{"compound": "MgAl3Te4I", "space_group": "P3m1", "method": "r2SCAN+rVV10", "hole mass in the lightest direction [mₑ]": 1.29, "hole mass in the heaviest direction [mₑ]": 5.26, "density-of-states mass of the holes [mₑ]": 3.09, "holes' distance to the next band at their edge [eV]": 0.00, "holes' least distance to the next band, among the states near their edge [eV]": 0.00, "distance from the holes' edge to the other spin's [eV]": 0.00}
{"compound": "Tl3Cu8S8", "space_group": "Imm2", "system": "no spin", "method": "r²SCAN", "volume [Å³/atom]": 18.9}
{"compound": "HfS2", "space_group": "Fd-3m, no. 227", "method": "r²SCAN", "static permittivity behind the polarons": 34.4}
{"compound": "RbAgP", "space_group": "P63/mmc", "method": "r2SCAN+rVV10", "remark": "the magnetic order is undecided", "net magnetic moment [μB/atom]": 0.08}